Computed values

Ag3AuI4 [P-43m]; r2SCAN+rVV10; unit cell volume (Z = 1) 273.1 Å³; volume per atom 34.14 Å³
ordered CsCaAs₀.₂₅P₀.₂₅Sb₀.₅ [#107]; r2SCAN0; unit cell volume 951.2 Å³; number of atoms in the cell 24
As₃BaCuSi₂ [#62]; r2SCAN; unit cell volume (Z = 4) 647.9 Å³
NiSn4 [Ccce]; MACE-MPA-0 (machine-learned potential); unit cell volume 466.0 Å³; number of formula units Z 4
B₂Ca₃MgRh₆ [#166]; r2SCAN; unit cell volume (hexagonal axes, 36 atoms) 575.6 Å³
Li₃Ni₅O₁₀ [#2]; r2SCAN+U; unit cell volume (Z = 1) 166.3 Å³
CeF₆Mg [#84]; r2SCAN; unit cell volume (16 atoms) 197.8 Å³; volume per atom 12.36 Å³
Cu₄Mo₅O₁₇ [#2]; HSE06; unit cell volume 646.9 Å³; number of atoms in the cell 52